Computed values

Compound  Symmetry  System  Theory  Result
Sc2HfAu2  No. 164  -  PET-MAD-S 1.6 (machine-learned potential)  elastic constant C44 37.13 GPa; Poisson's ratio (Hill average) 0.374; longitudinal speed of sound in a polycrystal 3.824 km/s; transverse speed of sound in a polycrystal 1.718 km/s; elastic Debye temperature 206.2 K
KIrSe2  No. 166  on the lattice of KIrS2  MACE-MPA-0 (machine-learned potential)  elastic constant C44 44.37 GPa; Poisson's ratio (Hill average) 0.345; longitudinal speed of sound in a polycrystal 4.354 km/s; transverse speed of sound in a polycrystal 2.120 km/s; elastic Debye temperature 258.0 K
Ba2PtSe  No. 123  -  PET-MAD-S 1.6 (machine-learned potential)  elastic constant C44 14.72 GPa; Poisson's ratio (Hill average) 0.268; longitudinal speed of sound in a polycrystal 3.246 km/s; transverse speed of sound in a polycrystal 1.827 km/s; elastic Debye temperature 185.8 K
ordered Cd0.25Mg0.75Se0.25Te0.75  No. 156  -  PET-MAD-S 1.6 (machine-learned potential)  elastic constant C44 8.67 GPa; Poisson's ratio (Hill average) 0.369; longitudinal speed of sound in a polycrystal 3.564 km/s; transverse speed of sound in a polycrystal 1.625 km/s; elastic Debye temperature 171.4 K
MgSc3In2  No. 123  -  MACE-MPA-0 (machine-learned potential)  elastic constant C44 52.33 GPa; Poisson's ratio (Hill average) 0.312
AuGaTe2  No. 122  -  PET-OMat-S (machine-learned potential)  elastic constant C44 26.16 GPa; Poisson's ratio (Hill average) 0.302; longitudinal speed of sound in a polycrystal 3.163 km/s; transverse speed of sound in a polycrystal 1.684 km/s; elastic Debye temperature 177.9 K
Zn6TiO8  No. 225  -  DFT (PBEsol)  elastic constant C44 67.40 GPa; Poisson's ratio (Hill average) 0.344; longitudinal speed of sound in a polycrystal 6.206 km/s; transverse speed of sound in a polycrystal 3.024 km/s; elastic Debye temperature 464.2 K
ordered GaTe0.5Se0.5  No. 156  -  PET-OMat-S+D3(BJ) (machine-learned potential)  elastic constant C44 10.62 GPa; Poisson's ratio (Hill average) 0.241
TaIr3  No. 166  -  SevenNet-0 (machine-learned potential)  elastic constant C44 46.33 GPa; Poisson's ratio (Hill average) 0.422; longitudinal speed of sound in a polycrystal 4.334 km/s; transverse speed of sound in a polycrystal 1.590 km/s; elastic Debye temperature 217.2 K
SrVZnF6  P312  -  DFT (PBEsol)  elastic constant C44 33.56 GPa; largest spin moment on one atom 2.353 μB; Poisson's ratio (Hill average) 0.362; longitudinal speed of sound in a polycrystal 4.963 km/s; transverse speed of sound in a polycrystal 2.311 km/s; elastic Debye temperature 319.0 K
Ti5VCN5  No. 156  -  SevenNet-0 (machine-learned potential)  elastic constant C44 143.8 GPa; Poisson's ratio (Hill average) 0.300; longitudinal speed of sound in a polycrystal 8.904 km/s; transverse speed of sound in a polycrystal 4.755 km/s; elastic Debye temperature 742.8 K
Ca2IrNi3P4  No. 115  -  PET-OMat-S (machine-learned potential)  elastic constant C44 72.79 GPa; Poisson's ratio (Hill average) 0.319; longitudinal speed of sound in a polycrystal 5.580 km/s; transverse speed of sound in a polycrystal 2.876 km/s; elastic Debye temperature 389.2 K